Computed values

With HSE06, we obtain for LaCuO3 (space group Ama2) a volume of the conventional unit cell of 276.9 Å³ and a number of formula units Z of 4.
With r2SCAN, we obtain for Heusler AlRu₂Ta a volume of the conventional unit cell (16 atoms) of 232.2 Å³.
Calculations on Co₂Cs₂O₅ (space group Cm) with r2SCAN+U yield a volume of the conventional unit cell (Z = 2) of 405.9 Å³ and a volume per atom of 22.55 Å³.
Calculations on PdYMg₂ (space group Cmcm) with PBEsol yield a volume of the conventional unit cell of 343.7 Å³ and a number of atoms in the cell of 16.
Calculations on TlPuO4 (space group P21/c) with r2SCAN+U yield a volume of the conventional unit cell (Z = 2) of 201.1 Å³ and a volume per atom of 16.76 Å³.
Calculations on NiTiSi₂ (space group Pmn2₁) with PBEsol yield a volume of the conventional unit cell of 101.6 Å³ and a number of atoms in the cell of 8.
Calculations on BaV2O6 (space group P21/c) with MACE-MPA-0 (machine-learned potential) yield a volume of the conventional unit cell of 253.4 Å³, a number of atoms in the cell of 18 and a volume per atom of 14.08 Å³.
With r2SCAN+rVV10, we obtain for TaAgCs₂Te₄ (space group Fddd) a volume of the conventional unit cell (64 atoms) of 2573 Å³ and a volume per atom of 40.21 Å³.
With r2SCAN, we obtain for In₂N (space group R3m) a volume of the conventional unit cell (hexagonal axes) of 1396 Å³ and a number of atoms in the cell of 72.
Calculations on Ti₆CO₂ (space group P-31m) with LDA yield a volume of the conventional unit cell of 106.0 Å³ and a number of formula units Z of 1.
With r2SCAN, we obtain for gamma-AlLiSiO₄ a volume of the conventional unit cell (28 atoms) of 322.3 Å³.
With r2SCAN, we obtain for Ga4SnS7 (space group Pc) a volume of the conventional unit cell (Z = 2) of 563.5 Å³ and a volume per atom of 23.48 Å³.
With PBE, we obtain for CdCsF₂I (space group Pmmm) a volume of the conventional unit cell of 277.4 Å³ and a number of formula units Z of 2.
With PBE+D3(BJ), we obtain for ZnSn₃O₄ (space group Pmm2) a volume of the conventional unit cell (8 atoms) of 139.0 Å³ and a volume per atom of 17.38 Å³.
With PBE, we obtain for Ni3Mn2F10 (space group C2/m) a volume of the conventional unit cell of 360.0 Å³ and a number of atoms in the cell of 30.
With PET-MAD-S 1.6+D3(BJ) (machine-learned potential), we obtain for Ba2Hf2N3F3 (space group P-4m2) a volume of the conventional unit cell of 153.5 Å³ and a number of formula units Z of 1.
With PET-OMat-S (machine-learned potential), we obtain for alpha-V2O5 (space group Pmmn) (remark: doubtful: it relaxed to a cell whose proportions differ from the given one's by over 8%) a volume of the conventional unit cell of 198.1 Å³, a number of atoms in the cell of 14 and a volume per atom of 14.15 Å³.
With PBEsol, we obtain for KHS (space group P2₁/m) a volume of the conventional unit cell (Z = 2) of 134.1 Å³.
With PBE+U, we obtain for hexagonal NiS a volume of the conventional unit cell of 60.92 Å³ and a number of formula units Z of 2.
With PBE+U, we obtain for V₃FeMnO₁₀ (space group C2/m) a volume of the conventional unit cell of 738.6 Å³, a number of formula units Z of 4 and a volume per atom of 12.31 Å³.
With MACE-MPA-0 (machine-learned potential), we obtain for α-LiGaO2 (space group R-3m) a volume of the conventional unit cell (hexagonal axes) of 109.0 Å³, a number of formula units Z of 3 and a volume per atom of 9.087 Å³.
Calculations on rock-salt TbSe with MACE-MPA-0 (machine-learned potential) yield a volume of the conventional unit cell of 193.4 Å³ and a number of atoms in the cell of 8.
With PBEsol, we obtain for TiNbSr₂O₆ (space group P4/mmm) a volume of the conventional unit cell of 125.9 Å³ and a number of atoms in the cell of 10.
With PBEsol, we obtain for Cu5Zn6 (space group Immm) a volume of the conventional unit cell of 282.3 Å³ and a number of atoms in the cell of 22.
With EAM (force field), we obtain for Cu₉Pd₂Pt (space group P4/mmm) a volume of the conventional unit cell of 148.3 Å³ and a number of formula units Z of 1.
Calculations on defect chalcopyrite In₂CdTe₄ with r2SCAN yield a volume of the conventional unit cell of 509.0 Å³ and a number of formula units Z of 2.
With PBEsol, we obtain for Al₂In₂ScZr₃ (space group I4mm) a volume of the conventional unit cell (Z = 2) of 319.8 Å³.
With r2SCAN, we obtain for Li2Fe5S8 (space group C2) a volume of the conventional unit cell (30 atoms) of 608.1 Å³.
With PBEsol, we obtain for AuCaBaP (space group F-43m) a volume of the conventional unit cell of 412.4 Å³ and a number of atoms in the cell of 16.
With mBEEF, we obtain for Ca2Sc2O5 (space group P4/mmm) a volume of the conventional unit cell of 124.5 Å³, a number of formula units Z of 1 and a volume per atom of 13.84 Å³.
With r2SCAN+U, we obtain for MnCuCs₂F₆ (space group I4/mmm) a volume of the conventional unit cell (20 atoms) of 328.2 Å³.
Calculations on NbTaGe (space group Fmmm) with PET-MAD-S 1.6 (machine-learned potential) yield a volume of the conventional unit cell (Z = 8) of 404.0 Å³ and a volume per atom of 16.83 Å³.